Calculations on Cs3KHg2F9 (P-3m1) with r2SCAN+rVV10 yield a Drude plasma frequency for E ∥ a of 0.65 eV, a plasma energy along the b direction of 0.65 eV, a Drude plasma frequency for E ∥ c of 0.34 eV and a maximum plasma frequency over all directions of 0.65 eV.